Calculated properties

crystal & space group & functional & magnetic moment per atom [μB/atom] \\
\hline
cubic ScCo$_2$ & Fd$\bar{3}$m & AM05 & 0.0 \\
tetragonal Hg$_2$SnGeAs$_4$ & I$\bar{4}$ & r2SCAN+rVV10 & 0.0 \\